Simulation summary

tetragonal Cr2GdSi2 (space group #139) was studied in r2SCAN, where its bare Drude plasma energy equals 3.10 eV, its minimum unscreened plasma energy over polarizations equals 2.73 eV, its lowest-energy plasmon equals 16.80 eV, its percentage of solar radiation absorbed by an opaque slab equals 52 %, its daylight transmittance of a 10 nm film equals 24 % and its spectral width of the indefinite-permittivity range equals 0.00 eV.
orthorhombic IrFeY (space group #74) was studied in r2SCAN, where its bare Drude plasma energy equals 3.91 eV, its minimum unscreened plasma energy over polarizations equals 3.81 eV, its lowest-energy plasmon equals 13.53 eV, its percentage of solar radiation absorbed by an opaque slab equals 42 %, its daylight transmittance of a 10 nm film equals 21 % and its spectral width of the indefinite-permittivity range equals 0.00 eV.
MgAgGa (space group P-62m) was studied in r2SCAN, where its bare Drude plasma energy equals 5.73 eV, its minimum unscreened plasma energy over polarizations equals 5.31 eV, its lowest-energy plasmon equals 11.12 eV, its −ε′/ε″ (633 nm) equals 0.27, its percentage of solar radiation absorbed by an opaque slab equals 26 % and its daylight transmittance of a 10 nm film equals 13 %.
trigonal Al6Ta10B (space group #162) was studied in r2SCAN, where its bare Drude plasma energy equals 2.82 eV, its minimum unscreened plasma energy over polarizations equals 2.17 eV, its lowest-energy plasmon equals 19.92 eV, its percentage of solar radiation absorbed by an opaque slab equals 44 %, its daylight transmittance of a 10 nm film equals 20 % and its spectral width of the indefinite-permittivity range equals 0.00 eV.
Within r2SCAN, ScMg5Pd6 (space group P2/m) is found to have a bare Drude plasma energy of 5.83 eV, a minimum unscreened plasma energy over polarizations of 5.05 eV, a −ε′/ε″ (633 nm) of 0.81, a percentage of solar radiation absorbed by an opaque slab of 29 %, a daylight transmittance of a 10 nm film of 37 % and a spectral width of the indefinite-permittivity range of 0.00 eV.
Al4Si (space group I4/m) was studied in r2SCAN, where its bare Drude plasma energy equals 11.48 eV, its −ε′/ε″ (633 nm) equals 1.5, its percentage of solar radiation absorbed by an opaque slab equals 10 %, its daylight transmittance of a 10 nm film equals 7 %, its spectral width of the indefinite-permittivity range equals 0.00 eV and its mean imaginary dielectric constant ε₂ due to interband transitions at wavelengths of 800 to 2500 nm equals 79.
Pt2TiAl (space group Pmmn) was studied in r2SCAN, where its bare Drude plasma energy equals 3.71 eV, its minimum unscreened plasma energy over polarizations equals 2.89 eV, its percentage of solar radiation absorbed by an opaque slab equals 45 %, its daylight transmittance of a 10 nm film equals 25 % and its mean imaginary dielectric constant ε₂ due to interband transitions at wavelengths of 800 to 2500 nm equals 32.
monoclinic Pd8SbSe2 (space group #12) was studied in r2SCAN, where its bare Drude plasma energy equals 3.15 eV, its minimum unscreened plasma energy over polarizations equals 2.74 eV, its −ε′/ε″ (633 nm) equals 0.39, its percentage of solar radiation absorbed by an opaque slab equals 37 %, its daylight transmittance of a 10 nm film equals 29 % and its spectral width of the indefinite-permittivity range equals 0.00 eV.
hexagonal Cu2Si (space group #189) was studied in r2SCAN, where its bare Drude plasma energy equals 5.06 eV, its minimum unscreened plasma energy over polarizations equals 4.91 eV, its −ε′/ε″ (633 nm) equals 0.18, its percentage of solar radiation absorbed by an opaque slab equals 32 %, its daylight transmittance of a 10 nm film equals 19 % and its mean imaginary dielectric constant ε₂ due to interband transitions at wavelengths of 800 to 2500 nm equals 56.
tetragonal ZnPt4Ni3 (space group #139) was studied in r2SCAN, where its bare Drude plasma energy equals 5.24 eV, its minimum unscreened plasma energy over polarizations equals 4.69 eV, its −ε′/ε″ (633 nm) equals 0.45, its percentage of solar radiation absorbed by an opaque slab equals 30 %, its daylight transmittance of a 10 nm film equals 20 % and its spectral width of the indefinite-permittivity range equals 0.00 eV.
monoclinic Zn11ScSi (space group #12) was studied in r2SCAN, where its bare Drude plasma energy equals 5.08 eV, its minimum unscreened plasma energy over polarizations equals 4.49 eV, its lowest-energy plasmon equals 13.15 eV, its −ε′/ε″ (633 nm) equals 0.18, its percentage of solar radiation absorbed by an opaque slab equals 30 % and its daylight transmittance of a 10 nm film equals 9 %.
monoclinic Ir3Rh3Y2B4 (space group #10) was studied in r2SCAN, where its bare Drude plasma energy equals 4.44 eV, its minimum unscreened plasma energy over polarizations equals 2.82 eV, its lowest-energy plasmon equals 15.95 eV, its percentage of solar radiation absorbed by an opaque slab equals 41 %, its daylight transmittance of a 10 nm film equals 26 % and its spectral width of the indefinite-permittivity range equals 0.00 eV.